Simulation summary

| Crystal | Space group | Case | experiment | Method | Remark | Result |
|---|---|---|---|---|---|---|
| ZnHg₂Sb₂ | P3m1, trigonal | under biaxial strain of +0.5% in the (0001) plane | - | PET-OMAD-S (machine-learned potential) | - | atomic volume 25.1 Å^3/atom |
| NbTaCaO₆ | P3̄1c, trigonal | - | - | r2SCAN | - | atomic volume 13.3 Å^3/atom |
| CaAlF5 | Immm | - | - | r2SCAN | - | slope of Eg versus pressure 56.8 meV/GPa; computed derivative of the band gap with respect to ln V -5.03 eV; computed direct band gap deformation potential ∂Eg,dir/∂ln V -4.82 eV; bulk modulus 88.6 GPa |
| MgGeN₂ | R3m, rhombohedral | - | MgGeN2 (Pna21): density 4.41 g/cm³ (X-ray density, X-ray powder diffraction) | r2SCAN | - | unit-cell parameter a 3.199 angstrom; unit-cell parameter c 16.15 angstrom; ρ_calc 4.349 g/cm3; mean NN distance 1.874 angstrom; shortest center-to-vertex distance in the Ge coordination polyhedron 1.757 angstrom; maximum distance from Ge to its first-shell neighbors 1.757 angstrom |
| Zr₄N₅ | - | (100) slab, about 11 Å thick, with phosphorus in place of the outermost nitrogen | - | HSE06 | - | computed Eg 0.00 eV |
| AuKCsP | P2₁/m, monoclinic | - | - | r2SCAN+rVV10 | - | number of 3p electrons per phosphorus atom in filled states 4.5; centre of gravity of the occupied P 3p states with respect to the top of the valence band -1.76 eV |
| ZnMgSe₂ | Pmn2₁, orthorhombic | temperature: 300 K | - | r2SCAN+rVV10 | - | 50% thermal conductivity accumulation frequency 47 1/cm; 90% thermal conductivity accumulation frequency 94 1/cm |
| TiNi₂O₄ | Cmmm, orthorhombic | - | - | r2SCAN | - | ρ_calc 5.27 g/cm3; E_compound − E_competing phases 95 meV atom⁻¹; cohesive energy (E_coh) 5.63 eV atom⁻¹ |
| CrK₂S₄ | Pnma, orthorhombic | - | - | r2SCAN+rVV10 | - | electric field gradient Vzz at Cr -0.74 ×10²¹ V/m²; Cr-site field-gradient asymmetry parameter 0.92; unsigned quadrupole coupling constant (QCC) of Cr 2.67 MHz; highest NQR transition frequency for Cr 1.51 MHz |
| C₄H₁₂AgNS₅ | Cc, monoclinic | - | - | r2SCAN and r2SCAN+rVV10 | signs depend on the cell's orientation | linear electrooptic coefficient r33 (ionic term) -1.39 pm/V; linear electrooptic coefficient r31 (ionic term) 0.77 pm/V; linear electrooptic coefficient r53 (ionic term) 0.07 pm/V; linear electrooptic coefficient r11 (ionic term) 0.72 pm/V; linear electrooptic coefficient r23 (ionic term) -1.82 pm/V; linear electrooptic coefficient r21 (ionic term) -0.13 pm/V |
| AgYBaO₃ | P2₁/m, monoclinic | (100) surface plane, terminated by Ba over O, from the bulk band edges | - | HSE06 | - | surface electron affinity -1.13 eV |
| monoclinic MoO2 | P21/c | - | - | r2SCANh | in its own antiferromagnetic order | net magnetic moment μ 0.00 μB per atom |
| Sc4NS3 | Cmmm | - | - | r2SCAN | - | orbital-resolved DOS at EF for Sc 3d (eV⁻¹ per Sc atom) 0.65; orbital-resolved DOS at EF for N 2p (eV⁻¹ per N atom) 0.042; orbital-resolved DOS at EF for S 3p (eV⁻¹ per S atom) 0.062 |
| monolayer PbBi₂Te₄ stacked on monolayer In2Se3-up | - | - | - | r2SCAN+rVV10 | - | interlayer binding energy 13.5 meV/Å²; interlayer distance 3.53 angstrom; interfacial dipole step ΔV -0.164 eV |
| Ca₂BaSb₂ | P3̄m1, trigonal | - | - | PBEsol | without LO-TO splitting | highest-frequency Γ mode without LO–TO splitting 183 1/cm |
| BaSrYNbO6 | I-4 | - | - | PBEsol | - | ΔEf -3.18 eV atom⁻¹ |
| U₂Tl₂O₇ | C2/m, monoclinic | - | - | r2SCAN + spin-orbit coupling | - | energy separation of the spin-split valence bands 0.00 meV; linear-in-k valence-band spin-splitting parameter 0.00 eV Å; spin splitting of the conduction band 0.00 meV; spin-splitting parameter α of the conduction band 0.00 eV Å |
| NiCo₂Mo₃ | P6̄m2, hexagonal | - | - | SevenNet-0 (machine-learned potential) | without LO-TO splitting | highest-frequency Γ mode without LO–TO splitting 275 1/cm |
| Zn₃AuBa₄ | Pmm2, orthorhombic | - | - | r2SCAN | - | color coordinate L* 81; CIELAB a* 0.00; CIELAB b* (+ yellow, − blue) 13; C* 13 |
| alpha-Ta₂SrO₆ | - | temperature: 300 | - | r2SCAN | - | maximum directional lattice thermal conductivity at room temperature from the Boltzmann transport equation with r2SCAN 8.26 W m-1 K-1; average LTC at room temperature excluding isotope scattering, from r2SCAN Boltzmann transport calculations 5.33 W m-1 K-1; fractional four-phonon contribution to the inverse lifetime of heat-carrying phonons at room temperature from Boltzmann transport theory at the r2SCAN level 5.4 %; Λ50 at room temperature (phonon BTE, r2SCAN) 18.8 nm; a-axis lattice thermal conductivity at room temperature (r2SCAN, phonon BTE) 3.76 W m-1 K-1; κph(300 K) parallel to b from the Peierls–Boltzmann equation at the r²SCAN level 8.26 W m-1 K-1 |
| α-Hf2O(PO4)2 | C2/m | (10-1) surface, ending in HfO3 over O | - | r2SCAN | - | surface energy γ 0.58 J/m² |
| Al₂InPt₉ | P4/mmm, tetragonal | - | - | r2SCAN | - | atomic volume 15.2 Å^3/atom |
| Ru₂LaGeSi | I4mm, tetragonal | - | - | PBEsol+DMFT | - | maximum PM-phase persistent d-shell moment 0.032 Bohr magnetons; maximum short-time (τ = 0) d-shell moment 1.452 Bohr magnetons; m*/m_band 1.083 |
| Ti₈Mg₆N₇ | P3̄1m, trigonal | - | - | r2SCAN | - | net magnetic moment μ 0.00 μB per atom |